diamond (C) / PBEsol+D3(BJ) / volume of the conventional unit cell 44.55 Å³ / number of atoms in the cell 8
wurtzite ZnS [P63mc] / DFT (PBE) / cell volume V (4 atoms) 81.10 Å³
trigonal Cl2 S4 V1 W2 [P-3m1] / r²SCAN+rVV10 / cell volume V 168.0 Å³ / number of atoms in the cell 9
monoclinic C10H2F2O2S2 [C2/c] / r²SCAN+D3(BJ) / cell volume V (Z = 8) 1858 Å³